DFT results

According to vdW-DF3-opt2, thenardite-type Cd2SiO4 has a volume of the conventional unit cell (56 atoms) of 705.6 Å³. According to DFT-r2SCAN, TiAl28 in I-43m has a cell volume V of 942.5 Å³, a number of formula units Z of 2 and a volume per atom of 16.25 Å³. At the DFT (LDA) level, wurtzite AlAs in P63mc shows a volume of the unit cell (Z = 2) of 89.27 Å³. According to DFT-PBE, orthorhombic MgPtSi in Pnma has a unit cell volume (Z = 4) of 196.3 Å³. At the MACE-MPA-0 (machine-learned potential) level, trigonal GaAl2As3 in P3m1 shows a unit cell volume (6 atoms) of 140.8 Å³ and a volume per atom of 23.47 Å³. According to DFT-PBEsol, tetragonal TiFe2Al5 in I4/mmm (remark: doubtful: it relaxed to a cell whose proportions differ from the given one's by over 8%) has a volume of the unit cell (Z = 2) of 218.8 Å³. At the PBE+D3(BJ) level, NaCl-type BaS shows a volume of the conventional unit cell of 259.1 Å³, a number of formula units Z of 4 and a volume per atom of 32.39 Å³. At the BEEF-vdW level, tetragonal MnPt in P4/mmm shows a unit cell volume of 30.22 Å³ and a number of atoms in the cell of 2. At the r2SCAN+rVV10 level, monoclinic KH2PO2 in C2/c shows a unit cell volume (24 atoms) of 323.5 Å³. At the PBE+D3(BJ) level, Al2SeS in R3m shows a unit cell volume (hexagonal axes, 12 atoms) of 274.6 Å³. At the PBE+U level, FeZn3Si2O8 in P21/c shows a unit-cell volume of 311.4 Å³ and a number of atoms in the cell of 28. According to PET-OMat-S (machine-learned potential), monoclinic NiCu in C2/m has a cell volume of 89.67 Å³ and a number of atoms in the cell of 8. According to PET-OMAD-S (machine-learned potential), trigonal CaZn2As2 in P-3m1 has a conventional cell volume of 101.8 Å³ and a number of formula units Z of 1. At the r2SCAN+rVV10 level, rhombohedral Mo3Te3Se in R-3 shows a conventional cell volume (hexagonal axes, 42 atoms) of 1042 Å³. According to r2SCAN+rVV10, Ca3SnTe4 in Pm-3m has a volume of the unit cell (Z = 1) of 255.7 Å³ and a volume per atom of 31.96 Å³. At the DFT (LDA) level, trigonal MoVC2 in P-3m1 shows a unit cell volume of 38.09 Å³ and a number of formula units Z of 1. According to DFT-r2SCAN, monoclinic CaZrSe3 in P21/m has a conventional cell volume of 2213 Å³, a number of formula units Z of 16 and a volume per atom of 27.66 Å³. According to DFT-r2SCAN, orthorhombic Sc12FeAl3 in Cmmm has a unit cell volume (Z = 4) of 1383 Å³. At the r2SCAN+SOC level, monoclinic ZrNb4 in C2/m shows a unit cell volume (Z = 2) of 189.0 Å³ and a volume per atom of 18.90 Å³. According to DFT-PBEsol, cubic Cd3SiO in Pm-3m has a cell volume V of 92.92 Å³, a number of atoms in the cell of 5 and a volume per atom of 18.58 Å³. According to DFT-PBE, CuAu-ordered GaAlN2 has a cell volume V (4 atoms) of 44.84 Å³. According to DFT-PBEsol, RuIrNiAl3 in P3m1 has a volume of the conventional unit cell (Z = 1) of 76.72 Å³. At the r2SCAN+rVV10 level, orthorhombic C2P2Te3 in Pnma shows a unit-cell volume of 800.0 Å³ and a number of atoms in the cell of 28. According to DFT-PBE, CrNiP8 in P-31c has a volume of the conventional unit cell (20 atoms) of 282.6 Å³.